Computed values

* CoIrPt (I4mm, No. 107): DFT (r2SCAN) ħω_p 6.07 eV, RMS Fermi velocity 4.10 ×10⁵ m/s, figure of merit ρ0λ 6.29 ×10⁻¹⁶ Ω m², lowest plasma frequency ωp 3.54 eV, maximum Drude plasma frequency 7.00 eV, ρ × λ (best axis) 4.81 ×10⁻¹⁶ Ω m²
* Ca2CuO2F2 (I4/mmm, No. 139): GW (G0W0 from HSE06) Z(VBM) 0.77, Z factor at the conduction band edge 0.74
* La2CoMnO6 (P21/c): r2SCAN+U 1D u_rms(La) at 0 K 0.033 Å, 1D u_rms(Co) at 0 K 0.037 Å, 1D u_rms(Mn) at 0 K 0.034 Å, 1D u_rms(O) at 0 K 0.058 Å
* silver bismuth sulfide (AgBiS2) (C2/c, No. 15): r2SCAN shifted to the HSE06 gap calculated offset of the absorption onset above the band gap 0.22 eV, direct optical absorption onset E_onset at 10 μm⁻¹ 2.39 eV, α_dir(589 nm) 2.2 per μm, ideal PCE at 0.5 μm absorber thickness (direct transitions only) 20.4 %
* PdIn3Zn4 (P4/mmm): PET-OMAD-S (machine-learned potential) (remark: doubtful: it relaxed to a cell whose proportions differ from the given one's by over 8%) lowest zone-center optical phonon frequency (negative if imaginary) -30.85 cm⁻¹
* Sc3Pt2Sn3 (P-62m, No. 189): DFT (r2SCAN) elastic constant C11 174 GPa, elastic constant C12 83.2 GPa, elastic constant C13 77.1 GPa, elastic constant C33 121 GPa, elastic constant C44 62.8 GPa
* wurtzite silicon carbide, [1-100] axis strained uniaxially by -1.6%: DFT (r2SCAN) lattice parameter along the a axis 3.040 Å, c 5.052 Å, mass per unit volume 3.261 g/cm³, average nearest-neighbour interatomic distance 1.866 Å, distance from carbon to the closest atom in its first coordination shell 1.866 Å, first-shell C bond distance (max.) 1.895 Å [experimental value: unstrained SiC (2H (wurtzite), P63mc): a = 3.08, c = 5.05 Å; unstrained SiC (2H wurtzite, P63mc): density 3.2 g/cm³ (single crystal, X-ray density, X-ray diffraction)]
* Li3Ca2PaS6 (C2/m, No. 12): DFT (r2SCAN) bulk modulus 40 GPa
* Ga6N5 (P3m1, No. 156): r2SCAN, for the best-conducting or the mean polarisation photon energy at which the interband ε2 reaches 1 for the best-conducting or the mean polarization 0.56 eV, lowest plasmon energy for the most conductive or the average polarisation 1.94 eV
* NiTiO3 (P1): r2SCAN+U shifted to the HSE06 gap RI at 589 nm (vibration direction 38° from b) 2.28, principal index of refraction at λ = 589 nm with vibration direction 38° from c 2.38, RI at 589 nm (vibration direction 36° from a) 2.38
* C15H15NO5 (P-1, No. 2): r2SCAN+rVV10 calculated energy band gap 2.65 eV
* MnCu4Au5 (P4/mmm, No. 123): DFT (r2SCAN) mean Bader charge on manganese atoms 1.02 e, mean Bader charge on copper atoms 0.36 e, mean Bader charge on gold atoms -0.50 e
* MgTi2(PO4)3 (R-3c, No. 167): DFT (r2SCAN) E above hull 9 meV/atom, cohesive energy per atom 5.88 eV atom⁻¹, mass per unit volume 3.08 g/cm³
* NdTiO3 (Pnma, No. 62): r2SCAN+U elastic constant C11 232 GPa, elastic constant C12 151 GPa, elastic constant C13 156 GPa, elastic constant C22 268 GPa, elastic constant C23 125 GPa, elastic constant C33 277 GPa
* PtAsP (P213, No. 198), (110) facet, outermost layer As, subsurface Pt2AsP, from the bulk band edges: DFT (r2SCAN) surface EA 4.39 eV
* MgHg3Se4 (I-42m), holes: HSE06 + SOC maximum S²σ/τ at 300 K for abs(S) ≥ 100 μV/K 6.6 ×10¹⁰ W/(m K² s), maximum S²σ/τ at 600 K for abs(S) ≥ 100 μV/K 24 ×10¹⁰ W/(m K² s)
* NiPtF6 (R-3): DFT (r2SCAN) ΔHf -1.83 eV atom⁻¹
* CaMgAg2 (P4/mmm, No. 123): DFT (r2SCAN) optical absorption per unit volume of a small spherical particle in water between 400 and 700 nm 23 μm²/μm³, optical absorption per unit volume of a small spherical particle in water between 700 and 1350 nm 4.0 μm²/μm³
* pseudobrookite Sc2TiO5: r2SCAN + SOC SOC-induced valence-band spin splitting 0.00 meV, valence-band spin-splitting constant 0.00 eV Å, conduction-electron spin splitting 0.00 meV, conduction band spin splitting parameter αc 0.00 eV Å
* BeCdGe2As4 (I-4): DFT-PBEsol θD from the mean sound velocity 316.5 K
* ordered CdAs0.5P0.5 (Pca21, No. 29): hybrid DFT (HSE06) volume per atom 22.8 Å³ per atom
* trigonal iridium ditelluride: r2SCAN+D4 interlayer slip barrier per unit area 14.41 meV Å⁻², interlayer sliding barrier (at the harder gap if there are two) 14.41 meV Å⁻²
* MnFeCo2P2 (Pmc21): DFT (r2SCAN) 3d orbital population per Mn atom (occupied states) 5.7, normalized first moment of the occupied Mn 3d projected density of states about EF -2.86 eV, 3d orbital population per Fe atom (occupied states) 7.1, normalized first moment of the occupied Fe 3d projected density of states about EF -2.06 eV, 3d orbital population per Co atom (occupied states) 7.9, normalized first moment of the occupied Co 3d projected density of states about EF -2.30 eV
* Ca4PCl5 (C2/m, No. 12), [100] axis strained uniaxially by +2%: DD-PBE0 calculated energy band gap 3.90 eV
* Cs3TiCl7 (P4/mbm, No. 127): r2SCAN+rVV10 5p orbital population per Cs atom (occupied states) 6.0, centroid of the occupied Cs 5p PDOS (E_VBM = 0) -6.28 eV, 3d orbital population per Ti atom (occupied states) 2.4, 3p orbital population per Cl atom (occupied states) 5.5, centroid of the occupied Cl 3p PDOS (E_VBM = 0) -1.68 eV
* ordered Mg0.5Cd0.5GeAs2 (I-4, No. 82): r2SCAN + SOC (remark: The undoped crystal's own electrons and holes change the coefficient by 10 μV/K or more up to 10¹⁸ per cm³ at 900 K, and the second set's often at heavier doping and lower temperature too. Those values hang on the gap, and on giving electrons and holes the same relaxation time. r2SCAN usually makes a gap too narrow. HSE06 gives these bands a gap of 1.10 eV) Seebeck coefficient along a at zero doping and T = 600 K -450 uV/K, Seebeck coefficient along a at zero doping and T = 900 K -300 uV/K, Seebeck coefficient Sc of the undoped material at 600 K -398 uV/K, Seebeck coefficient Sc of the undoped material at 900 K -263 uV/K
* Y2PtGa (P4/mmm, No. 123): DFT (r2SCAN) imaginary part of the interband dielectric function at 0.5 eV 47, imaginary part of the interband dielectric function at 0.75 eV 54, imaginary part of the interband dielectric function at 1 eV 47, imaginary part of the interband dielectric function at 1.25 eV 31, imaginary part of the interband dielectric function at 1.5 eV 28, imaginary part of the interband dielectric function at 2 eV 14
* TlCu2SnCl8 (P-1): r2SCAN+U+rVV10 EFG Vzz (Sn) -10.2 ×10²¹ V/m², EFG asymmetry (Sn) 0.41
* Ba2Cu2ZrS5 (C2/m, No. 12), electron carriers: HSE06 + SOC maximum S²σ/τ at 300 K for abs(S) ≥ 100 μV/K 5.7 ×10¹⁰ W/(m K² s)
* Sr3Pd2O6 (C2/c, No. 15): DFT (r2SCAN) ε(0) 12.6
* Ti2VC3 (Immm, No. 71): isotropic Eliashberg theory in PBEsol superconducting Tc within the isotropic approximation to Eliashberg theory 2.5 K
* B4P3N (Imm2, No. 44), (010) plane strained biaxially by +3%: r2SCAN+rVV10 volume per atom 15.6 Å³ per atom